r2SCAN+rVV10 predicts that C22H10N8PtS8 (P-1, no. 2) has a cohesive energy with spin-orbit coupling of 5.15 eV/atom.
r2SCAN predicts that WNa3KO5 (C2/m, no. 12) has a cohesive energy with spin-orbit coupling of 4.75 eV/atom.
r2SCAN gives IrLi6KO6 (R-3m, no. 166) a cohesive energy with spin-orbit coupling of 4.18 eV/atom.